Computed values

formula & space group & case & method & result \\
\hline
Fe$_{4}$Pt$_{5}$Au & No. 123 & - & r²SCAN & resistivity times mean free path along worst axis 15.6 ×10⁻¹⁶ Ω m²; spin polarisation of current 40 % \\
C24H24Cl6Sb & P-1 & - & r2SCAN+rVV10 & volume 11.0 Å³ per atom \\
Li2PO2N & Cmc21 & - & r²SCAN & mean on site force constant (Li) 77 N/m; mean on site force constant (P) 911 N/m; mean on site force constant (O) 325 N/m; mean on site force constant (N) 463 N/m \\
NaTl$_{3}$Ga$_{2}$I$_{6}$ & No. 12 & - & r2SCAN+rVV10 & energy of formation -0.68 eV per atom \\
Ba$_{3}$Si$_{4}$ & No. 71 & - & r²SCAN & calculated band gap 0.00 eV \\
Hf$_{4}$SbAsP$_{2}$ & No. 187 & - & r²SCAN & states at Fermi level with spin-orbit coupling 0.20 per eV per atom \\
NaTcH$_{2}$Cl$_{8}$ & No. 12 & - & r2SCAN+rVV10 & nearest neighbours (H–Cl) 1.30 Å; nearest neighbours (Tc–Cl) 2.30 Å; nearest neighbours (Na–Cl) 2.77 Å \\
Tl$_{2}$Ni$_{2}$O$_{5}$ & No. 123 & - & r2SCAN+U & permittivity at 633 nm (ε1) 1.7; permittivity at 633 nm (ε2) 4.9 \\
GaAlN2 & Cm & +0.75% biaxial strain in the (100) plane & DFT-LDA & mean electron mass 0.25 electron masses \\
Cs$_{8}$Pb$_{7}$ZnO$_{12}$ & No. 146 & - & r2SCAN+rVV10 & density 6.34 g/cm³; energy above competing phases 20 meV/atom; cohesive energy 3.71 eV/atom \\
Ba$_{4}$SrIn$_{5}$Sn & No. 187 & - & r²SCAN & permittivity at 633 nm (ε1) -1.7; permittivity at 633 nm (ε2) 22 \\
CuScTe$_{2}$ & No. 156 & - & r2SCAN + SOC & valence split off energy 0.68 eV; valence spin splitting 0.00 meV; valence spin splitting coefficient α 0.18 eV Å; conduction spin splitting 0.00 meV \\
ScAlO$_{3}$ (scandium aluminate) & No. 63 & - & r²SCAN & net moment 0.00 μB per atom \\
YMoN$_{3}$ & No. 15 & As at the Mo position & r2SCAN, against HSE06's band edges & defect's donor level, below the conduction-band bottom 1.64 eV; defect's acceptor level, above the valence-band top 1.34 eV; defect's deepest level, from the nearer band edge 1.34 eV \\
RbK2Ni2F7 & I4/mmm & - & r2SCAN+U & energy above hull 4 meV/atom; density 3.97 g/cm³ \\
Ta$_{6}$NbMo & No. 65 & - & r²SCAN & shear modulus 60.6 GPa; Young's modulus 165 GPa; Poisson ratio 0.37; density 14.9 g/cm³; hydrostatic bulk modulus 205 GPa; universal anisotropy index 0.02 \\